Computed values

* CsFeSbAs [I4/mmm]: r²SCAN+rVV10 unit cell volume (16 atoms) 478.1 Å³
* WPd₂NiGe₂ [P4̄m2]: PBEsol volume of the unit cell 87.88 Å³, number of atoms in the cell 6, volume per atom 14.65 Å³
* TlCu5V3O13 [P-1]: r²SCAN+U conventional cell volume 535.9 Å³, number of atoms in the cell 44
* Cd₃SbI₃ [Pm]: optB88-vdW unit cell volume (Z = 1) 283.1 Å³, volume per atom 40.45 Å³
* sulvanite-type copper vanadium telluride: r2SCAN unit-cell volume (Z = 1) 205.9 Å³
* TiSnSb [Pnma]: PBEsol volume of the conventional unit cell (Z = 4) 254.0 Å³
* Pr₂FeAlO₆ [I4/mmm]: r2SCAN unit cell volume (40 atoms) 450.0 Å³
* MgScPt [Cmcm]: PET-OMat-S (machine-learned potential) volume of the conventional unit cell (Z = 4) 226.5 Å³